{"formula": "MgZnBi", "case": "Sb replacing Bi (Sb_Bi) in a sheet, substituted fraction x = 1/8", "xc": "r2SCAN", "remark": "doubtful", "work function [eV]": 4.1}
{"formula": "orthorhombic Ti2NbMo3", "sg": "#38", "case": "(010) slab, film thickness 6.5 Å", "xc": "PBEsol", "work function [eV]": 4.5}
{"formula": "L12 Mn3Ge", "sg": "#221", "case": "(100) slab, top layer 2 Mn, then Mn", "xc": "r2SCAN", "work function [eV]": 4.3}
{"formula": "W3Al", "sg": "Pm-3n", "case": "(110) surface, ending in W over W and W", "xc": "r2SCAN", "work function [eV]": 3.9}